Simulation summary

GaPd₂Sc [P6₃/mmc] | r2SCAN | plasma frequency: 5.10 eV | rms Fermi velocity: 5.06 ×10⁵ m/s | resistivity times mean free path: 10.4 ×10⁻¹⁶ Ω m² | lowest plasma frequency: 4.07 eV | highest plasma frequency: 5.54 eV | resistivity times mean free path along best axis: 8.97 ×10⁻¹⁶ Ω m²